DFT results

r²SCAN+U predicts that Ni(O2)F (space group C2221, #20) has a shortest O–O distance of 1.32 Å and a NN Ni–F separation of 1.91 Å. r2SCAN predicts that ScAuGa (space group Pnma) has a 400–700 nm absorption cross section per volume of a sphere in water in the small-particle limit of 16 μm²/μm³ and a 700–1350 nm absorption cross section per volume of a sphere in water in the small-particle limit of 6.7 μm²/μm³. r2SCAN predicts that the (100) surface plane of BaPtAuBiSb (space group P21/m, #11) (9.8 Å thick film) has a D(E) averaged from about 0.2 eV below to about 0.2 eV above EF of 0.398 states/eV per atom. r²SCAN+rVV10 gives C5H5ClN2 (space group P21/c, #14) a mean C Bader volume of 9.8 Å³, a mean H Bader volume of 5.3 Å³, a mean N Bader volume of 16.4 Å³ and a mean Cl Bader volume of 29.6 Å³. anisotropic Eliashberg theory in r²SCAN gives NaAu4In2 (space group I4/mcm, #140) an anisotropic Eliashberg Tc (r2SCAN) of 1.0 K. PBEsol gives a Zn dopant on a Pd site (ZnPd) (4-fold site) in YPd3Al2 (space group P63/mmc, #194) (site fraction 1/24) a ΔE_sub of 1.36 eV. r²SCAN+rVV10 gives a neutral vacant Ta site (VTa) (4-fold site) in KTaO3 (space group C2/c, #15) (40-atom supercell) a net spin magnetisation per cell of 1 Bohr magnetons and a largest local spin magnetic moment μ_spin of 0.651 Bohr magnetons. r2SCAN gives the (10-1) surface plane of Zr4NiSi4 (space group C2/m, #12) (non-spin-polarized) a vacuum work function of 3.54 eV. r²SCAN with HSE06 band edges predicts that a N dopant on an O site (NO) in Mg3ZnO4 (space group Pmmm, #47) (Wyckoff position 2s (0.5, 0, 0.24), growth conditions most favorable for the defect) has a charge-state 0 formation energy (EF at the VB maximum) of 3.16 eV and a charge-state -1 formation energy (EF at the VB maximum) of 5.00 eV. r²SCAN+rVV10 gives TlIn2NpCl6 (space group C2/m, #12) a V/N of 33.1 Å3/atom. r2SCAN predicts that LiTeO2Br (space group P21/m, #11) has a bulk modulus K of 42 GPa. PET-OMAD-S (machine-learned potential) predicts that SrCaO2 (space group R-3m, #166) (remark: without LO-TO splitting) has a highest phonon wavenumber at q = 0 (without LO–TO splitting) of 451 cm-1. r²SCAN with HSE06 band edges predicts that a vacant vanadium site (Va_V) in monazite-type LaVO4 (in the growth regime where the defect forms most readily) has a charge-state +2 formation energy (EF at the VB maximum) of 0.09 eV, a charge-state +1 formation energy (EF at the VB maximum) of 2.26 eV, a charge-state 0 formation energy (EF at the VB maximum) of 4.58 eV, a charge-state -1 formation energy (EF at the VB maximum) of 7.38 eV and a charge-state -2 formation energy (EF at the VB maximum) of 10.14 eV. r²SCAN+U gives PuTi2O6 (space group C2/m, #12) a μ0M of 0.42 T. r²SCAN+U gives K4NpPu3O8 (space group R-3m, #166) a fully spin-polarised energy range at the top of the valence band of 0.54 eV and an onset of opposite-spin states above the bottom of the conduction band of 0.19 eV. r2SCAN gives the (110) surface plane of ZrNi4Zn (space group F-43m, #216) (non-spin-polarized) a surface energy of 2.27 J/m2. r²SCAN+rVV10 predicts that Cs3CrSe4 (space group Aem2, #39) has a mean Cs Bader volume of 39.2 Å³, a mean Cr Bader volume of 11.6 Å³ and a mean Se Bader volume of 42.1 Å³. MACE-MPA-0 (machine-learned potential) gives TaPt (space group Pmma, #51) (uniaxially strained by -2% along [001]) a minimum optical phonon frequency ω_min at the Γ point (imaginary modes negative) of 40.44 cm-1. SevenNet-l3i5 (machine-learned potential) predicts that KGa6 (space group Pm-3m, #221) has a V/N of 33.6 Å3/atom. r²SCAN+U+rVV10 shifted to the HSE06 gap gives K2VBr4F2 (space group I4/mmm, #139) a calculated absorption onset relative to the band gap of 0.53 eV, a photon energy at which the direct absorption coefficient reaches 10 μm⁻¹ of 4.19 eV, a 589 nm absorption coefficient due to k-conserving transitions of 0.00 per μm and a η_max of an ideal 0.5 μm thick solar cell (direct transitions only) of 3.8 %. r2SCAN gives Sc5GaSb2 (space group I4/mcm, #140) a V/N of 22.0 Å3/atom. HSE06 gives H on O's site in amorphous Y2O3 (remark: this method failed its lab check; a learned potential made the glass) a standard deviation over sites of the +1/0 transition level above the valence band edge of 0.28 eV and a standard deviation over sites of the 0/-1 transition level above the valence band edge of 0.37 eV. HSE06+SOC gives electron transport in CaTi2O5 (space group C2, #5) a Seebeck coefficient S at room temperature and doping concentration 1e+18 cm⁻³ of -520 uV/K, a Seebeck coefficient S at room temperature and doping concentration 1e+19 cm⁻³ of -324 uV/K, a Seebeck coefficient S at room temperature and doping concentration 1e+20 cm⁻³ of -146 uV/K and a Seebeck coefficient S at room temperature and doping concentration 1e+21 cm⁻³ of -42 uV/K. r2SCAN gives NbPd9Cu2 (space group P4/mmm, #123) a ρλ along the worst axis of 14.5 ×10⁻¹⁶ Ω m².